Calculations on MgAg6Zn3 in P21/m with DFT-r2SCAN yield a formation energy of -0.06 eV per atom.

With DFT-r2SCAN, we obtain for GaLa3O6 in Cmc21, no. 36 a vibrational free energy (50 K) of 53 meV/atom, a vibrational free energy (100 K) of 51 meV/atom, a vibrational free energy (200 K) of 39 meV/atom, a vibrational free energy (298 K) of 19 meV/atom, a vibrational free energy (600 K) of -82 meV/atom and a vibrational free energy (1000 K) of -273 meV/atom.

Calculations on Pt4Mg3Y2 in P21/c, no. 14 with DFT-r2SCAN yield a resistivity times mean free path along worst axis of 25.2 ×10⁻¹⁶ Ω m².

With DFT-r2SCAN, we obtain for IrCoCaP2 in I-4m2, no. 119 a mean Bader charge (Ca) of 1.39 e, a mean Bader charge (Co) of 0.22 e, a mean Bader charge (Ir) of -0.69 e and a mean Bader charge (P) of -0.46 e.